Task: estimate the DFT (PBEsol) result for Lu$_2$W$_2$C$_3$ (No. 12).
Answer: volume of the conventional unit cell (14 atoms) 192.2 Å³

Task: estimate the DFT (PBE) result for Zn4Se3Te (Cm).
Answer: volume of the conventional unit cell 404.4 Å³ and number of formula units Z 2